compound	space group	method	remark	energy of mixing from CdAsS2Br and CdSbS2Br in the C2/m structure [meV/atom]
monoclinic Cd2SbAsS4Br2	#8	PBEsol	doubtful: the cell and its end members may not have kept one structure	2.813